Li₂GeO₃ (lithium metagermanate) in Cmc2₁, Cr_Li by r2SCAN with HSE06 band edges (remark: further charges may be stable) → full width at half maximum of the emission band at room temperature for electron capture at charge +2 0.74 eV
In₃AlO₆ in R3̄, Mg_In by r2SCAN with HSE06 band edges → full width at half maximum of the emission band at room temperature for electron capture at charge 0 0.65 eV
SrCa₅S₆ in C2/m, v_Ca, Wyckoff site 4g, x = 0, y = 0.33, z = 0 by r2SCAN with HSE06 band edges → full width at half maximum of the emission band at room temperature for electron capture at charge -1 0.40 eV
Na₅Pr₄Si₄O₁₆F in I4̄, Zr_Pr by r2SCAN with HSE06 band edges (remark: further charges may be stable) → emission FWHM at room temperature for hole capture in charge state 0 0.75 eV
Ba₂ZnO₃ in C2/c, v_O, Wyckoff position 4e at (0, 0.0, 0.25) by r2SCAN with HSE06 band edges (remark: further charges may be stable) → full width at half maximum of the emission band at room temperature for electron capture at charge +2 0.59 eV
BaGeSiS₄ in P2₁/m, v_Si by r2SCAN+rVV10 with HSE06 band edges → full width at half maximum of the emission band at room temperature for electron capture at charge -1 0.50 eV
mullite-type Bi₂Al₄O₉, Mg_Al, Wyckoff position 4e at (0, 0, 0.26) by r2SCAN with HSE06 band edges (remark: further charges may be stable) → full width at half maximum of the emission band at room temperature for electron capture at charge 0 0.70 eV
Sr₂Hf₃O₈ in C2/m, Hf_Sr by r2SCAN with HSE06 band edges (remark: further charges may be stable) → emission FWHM at room temperature for hole capture in charge state +1 0.71 eV
Sr₂Bi₂O₂Se₃ in C2/m, O_Se, Wyckoff position 4i (0.37, 0, 0.29) by r2SCAN with HSE06 band edges (remark: further charges may be stable) → emission FWHM at room temperature for hole capture in charge state -2 0.40 eV
PtP₂S₆ in C2, Cl_S, 4c lattice site at (0.24, -0.0, 0.76) in reduced coordinates by r2SCAN+rVV10 with HSE06 band edges → full width at half maximum of the emission band at room temperature for electron capture at charge +1 0.38 eV
MgGeN₂ (magnesium germanium nitride) in I4̄2d, C_N by r2SCAN with HSE06 band edges → emission FWHM at room temperature for hole capture in charge state -1 0.49 eV
Mg₄TeSe₂S in P4̄m2, v_Mg, Wyckoff site 2g, x = 0, y = 0.5, z = 0.15 by r2SCAN+rVV10 with HSE06 band edges → full width at half maximum of the emission band at room temperature for electron capture at charge -1 0.34 eV
ZnCN₂ (zinc cyanamide) in I4̄2d, Cr_Zn by HSE → full width at half maximum of the emission band at room temperature for electron capture at charge +1 0.72 eV
wurtzite boron nitride, Cuᵢ by r2SCAN with HSE06 band edges → emission FWHM at room temperature for hole capture in charge state 0 0.55 eV
LiMg2InSe4 in Pmn21, N on Se's site, site 2a at 0 0.83 0.12 by r2SCAN+rVV10 with HSE06 band edges → full width at half maximum of the emission band at room temperature for electron capture at charge 0 0.43 eV
SrCa₂Se₃ in P3̄m1, v_Ca by r2SCAN+rVV10 with HSE06 band edges → full width at half maximum of the emission band at room temperature for electron capture at charge -1 0.36 eV